Within r2SCAN meta-GGA, orthorhombic MgAu14Ge in Amm2, #38 is found to have a worst-axis resistivity scaling figure of merit ρ0 × λ of 14.7 ×10⁻¹⁶ Ω m².